DFT results

compound; space group; method; result
rubidium zinc chromium chloride RbZnCrCl6; P312; r2SCAN+U+rVV10; computed minimum direct energy gap 2.95 eV
lead bismuth sulfide Pb3Bi2S6; C2/m; HSE06; "computed minimum direct energy gap 1.01 eV; computed band gap including spin-orbit coupling 0.47 eV; computed lowest direct bandgap including spin-orbit interaction 0.47 eV"
C18H10F6; P-1; r2SCAN+rVV10; computed minimum direct energy gap 1.44 eV
calcium platinum fluoride CaPtF5; C2/c; HSE06; computed minimum direct energy gap 3.05 eV